Simulation summary

Calculations on monoclinic ordered Hf₀.₂Ti₀.₈S₂ [C2/m] (+1.6% (001) biaxial strain) with HSE06 yield a calculated E_gap of 0.87 eV. With r²SCAN, we obtain for monoclinic Ba₂SrCa₆ [C2/m] a plasma frequency of 1.69 eV, a root mean square (RMS) electron velocity on the Fermi surface of 2.66 ×10⁵ m/s, a ρ·λ of 50.2 ×10⁻¹⁶ Ω m², an ωp,min of 1.49 eV, a maximum plasma frequency of 1.84 eV and a product of bulk resistivity and mean free path (ρ0λ) along the optimal axis of 37.9 ×10⁻¹⁶ Ω m². Calculations on Cu(Ni)⁰ (site 1 of 3) in orthorhombic CoNi₃Cu₂Al₆ [Amm2] (24 atoms per supercell) with TM yield a DOS within ~0.4 eV of EF of 0.351 states/eV per atom and a spin polarization near EF of -3.50 %. With r²SCAN+rVV10, we obtain for monoclinic Sc₂Se₃ (scandium(III) selenide) [P2₁/m] (T/K = 600) a frequency ω at which the normalized cumulative κL of 100 nm grains reaches 50% of 55 cm^-1 and a frequency ω at which the normalized cumulative κL of 100 nm grains reaches 90% of 145 cm^-1. With r²SCAN, we obtain for WAlSi [Fdd2] a W 5d PDOS at EF (states/eV/W atom) of 0.98, an Al 3p PDOS at EF (states/eV/Al atom) of 0.10 and a Si 3p PDOS at EF (states/eV/Si atom) of 0.087. With r²SCAN, we obtain for monoclinic MgSbF₅ [P2₁/c] (T/K = 300) a median mean free path (MFP) of heat-conducting phonons of 9.5 nm, a median group velocity of heat-carrying phonons of 2.2 km/s and a median τph (heat carriers) of 3.9 ps. With SG4, we obtain for hexagonal BaAuSn [P6₃/mmc] an enthalpy of formation of -0.67 eV per atom. With r²SCAN, we obtain for Na4U3TiN8 [C2] a hole band mass in a direction inclined at 17° to [100] of 27 mₑ and a m* of holes at 17° from the normal to (001) of 46 mₑ. With HSE06, we obtain for rhombohedral ordered Mg₀.₂₅Cd₀.₇₅S₀.₅Se₀.₅ [R3m] (remark: without LO-TO splitting) an ω_max(Γ) of 307 cm^-1. With r²SCAN+SOC, we obtain for tetragonal AgInSnTe₄ [I4̄] a calculated minimum direct band gap of 0.704 eV. With r²SCAN+SOC, we obtain for CaSnS2F [P4/nmm] (remark: The undoped crystal's own electrons and holes change the coefficient by 10 μV/K or more up to 10²¹ per cm³ at 300 K, up to 10²¹ at 600 K and up to 10²¹ at 900 K, and the second set's often at heavier doping and lower temperature too. Those values, of which some even have their sign reversed, hang on the overlap, and on giving electrons and holes the same relaxation time. r2SCAN can close a real gap) a S (undoped, τ ∝ 1/DOS, 300 K) of -1 uV/K and a S (undoped, τ ∝ 1/DOS, 600 K) of -1 uV/K. Calculations on SiO₂(101̄0) (P3₂21) on a Zn₂PN₃(100) (Cmc2₁) substrate with r²SCAN+rVV10 yield a shortest interatomic distance across the interface of 1.76 Å. With r²SCAN with HSE06 band edges, we obtain for C on O's site in α-AgGaO2 [R-3m] (in equilibrium with the phases into which the crystal would decompose) (remark: further charges may be stable) a defect formation energy ΔHD,q (q = +4, EF = EV) of 6.29 eV, a defect formation energy ΔHD,q (q = +3, EF = EV) of 6.64 eV, a defect formation energy ΔHD,q (q = +2, EF = EV) of 7.28 eV, a defect formation energy ΔHD,q (q = +1, EF = EV) of 7.88 eV, a defect formation energy ΔHD,q (q = 0, EF = EV) of 8.67 eV and a defect formation energy ΔHD,q (q = -1, EF = EV) of 10.32 eV. With BLYP, we obtain for monoclinic Y₃Zn₂CdIn₆ [C2/m] a DOS within ~0.4 eV of EF of 0.396 states/eV per atom. With PBEsol, we obtain for BeOsGe [I4mm] (remark: without LO-TO splitting) an ω_max(Γ) of 484 cm^-1. Calculations on trigonal ordered Hg₀.₂₅Mg₀.₇₅Se₀.₂₅Te₀.₇₅ [P3m1] with HSE06 yield a calculated E_gap of 1.39 eV. Calculations on In2TeS5 [P1] with PBEsol yield a mean atomic volume of 27.7 Å³/atom. With RPBE, we obtain for the (100) face of rock salt thorium monocarbide an E_ads(N) from RPBE of -0.91 eV. With r²SCAN shifted to the HSE06 gap, we obtain for monoclinic K₂SeS₂O₆ [P2₁/c] a long-wavelength refractive index of 1.68, a clamped-ion dielectric permittivity ε(∞) of 2.82, a real refractive index (589 nm) of 1.71, a birefringence Δn at long wavelengths of 0.133, a refractive-index anisotropy at 589 nm of 0.152 and a νd of 31. Calculations on monoclinic SrLaAgTe₃ [P2₁/m] with r²SCAN+rVV10 yield an energy separation ΔE to the next valence band of 0.15 eV. With PBEsol, we obtain for In2GaP2As [I-4m2] (+3% biaxial strain in the (001) plane) a lowest optical phonon frequency at Γ (imaginary shown as negative) of 57.61 cm^-1, a κl,avg (300 K) of 18.47 W/(m K), a basal-plane (⊥ c) lattice thermal conductivity at T = 300 K of 21.09 W/(m K) and an average κL at 300 K (isotopically pure) of 18.61 W/(m K). With r²SCAN+rVV10, we obtain for Y6BiSb2Se3 [C2/m] an electric field gradient Vzz at Bi of 3.78 ×10²¹ V/m², a Bi-site field-gradient asymmetry parameter of 0.09, a magnitude of the Bi quadrupole coupling constant of 38.6 MHz, a highest NQR transition frequency for Bi of 6.43 MHz, an electric field gradient Vzz at Sb of 2.37 ×10²¹ V/m² and a Sb-site field-gradient asymmetry parameter of 0.00. Calculations on Magnéli phase Ti₆O₁₁ [P1̄] with r²SCAN+U (remark: has imaginary modes) yield a most negative vibrational frequency of the lattice of -339 cm^-1. Calculations on Ba(K) in rhombohedral K₃Ag₃As₂ [R3̄m] (crystallographic site 6c, frac. coords. [0, 0, 0.41]) with HSE06 yield a transition level ε(1+/0) measured from the VBM of 1.61 eV and a donor ionization energy (1+/0) of 0.03 eV. Calculations on monoclinic C₆H₄N₁₀S₂Zn [C2/c] with r²SCAN yield a r2SCAN-calculated gap in the absence of spin-orbit effects of 1.51 eV. Calculations on orthorhombic Zr₂Ag₂Mg₃Sn [Fmmm] (lattice parameters set to Zr₂Ag₂In₃Sn values) with HSE06 yield a calculated E_gap of 0.00 eV. With r²SCAN+rVV10, we obtain for orthorhombic Y₅Bi₂Sb₂ [Cmce] an enthalpy of formation of -1.11 eV per atom. With HSE12s, we obtain for V(Zn)⁰ (next to 4 Ag and 8 Zn) in tetragonal Ag₂Zn₅Al [I4/mmm] (32 atoms per supercell) a DOS within ~0.4 eV of EF of 0.257 states/eV per atom. With r²SCAN, we obtain for orthorhombic ScMg₂Ru [Immm] a Sc 3d orbital occupancy per atom of 1.9, an occupied Sc 3d band center relative to the Fermi level of -1.92 eV, a Ru 4d orbital occupancy per atom of 7.9 and an occupied Ru 4d band center relative to the Fermi level of -1.85 eV. With r²SCAN+rVV10, we obtain for Ti2Sn2WMoO14 [P-1] an enthalpy of formation of -2.44 eV per atom. Calculations on orthorhombic ordered In₀.₇₅Al₀.₂₅P₀.₅As₀.₅ [Amm2] with PBEsol yield a lowest optical phonon frequency at Γ (imaginary shown as negative) of 43.54 cm^-1. With r²SCAN+rVV10, we obtain for hexagonal VMoSe₄ [P6̄m2] a mean atomic volume of 20.6 Å³/atom.